DFT (r2SCAN) predicts that a statistically disordered mixed crystal of HfxZr1−xSiO4 (x = 0.875) in I41/amd, tetragonal has an enthalpy of mixing of 0.1 meV atom⁻¹, a ΔH_mix/[x(1 − x)] of 0.004 eV per shared site, a volumetric mass density of 6.65 g cm⁻³ and a volume in excess of the Vegard's law prediction of 0.0 %.